| Crystal | Symmetry | Theory | Result |
|---|---|---|---|
| Ga₃AsP₂ | Cmc2₁ | PET-OMAD-S (machine-learned potential) | cell volume 501.7 Å³; number of formula units Z 4; volume per atom 20.91 Å³ |
| Ta₄InGa | C2/m | PET-OMat-S (machine-learned potential) | cell volume V 219.9 Å³; number of formula units Z 2; volume per atom 18.32 Å³ |
| Ca2Sc2AlSe6 | C2/m | GGA-PBEsol | unit cell volume 514.0 Å³; number of atoms in the cell 22; volume per atom 23.36 Å³ |
| NiTa₂P₃F₃ | Cm | LDA | unit cell volume (Z = 2) 272.2 Å³ |
| Mg₆IrRh₂Cu₃ | C2/m | HSE | unit-cell volume (24 atoms) 359.7 Å³ |
| InAlCuO₄ | R3m | GGA-PBE | unit cell volume (hexagonal axes, Z = 3) 241.7 Å³ |
| Li₂Si₃O₇ | Pbcm | r²SCAN+rVV10 | unit cell volume (Z = 4) 566.4 Å³ |
| Fe₃Co₂Ni₂ | R3m | GGA-PBEsol | volume of the conventional unit cell (hexagonal axes) 225.0 Å³; number of formula units Z 3 |
| ZrGeO4 | Cmmm | PBE+U | unit cell volume 137.5 Å³; number of atoms in the cell 12 |
| VCr | Pm3̄m | mBEEF | cell volume 23.71 Å³; number of atoms in the cell 2; volume per atom 11.86 Å³ |
| TcGe | P2₁3 | r²SCAN | volume of the conventional unit cell 116.0 Å³; number of atoms in the cell 8 |
| Li₄SnO₄ | Cmcm | r²SCAN | volume of the unit cell (Z = 4) 375.5 Å³ |
| cubic BAs | F4̄3m | HSE | cell volume 108.6 Å³; number of atoms in the cell 8 |
| HgTe | P4₂/mnm | WC | unit cell volume 294.9 Å³; number of atoms in the cell 8; volume per atom 36.87 Å³ |
| Pd₅PbAs | P4/mmm | PET-MAD-S 1.6 (machine-learned potential) | conventional cell volume 117.3 Å³; number of atoms in the cell 7 |
| Sr₂La₂Mg₂TaSbO₁₂ | P2₁ | HSE | unit cell volume 506.4 Å³; number of formula units Z 2; volume per atom 12.66 Å³ |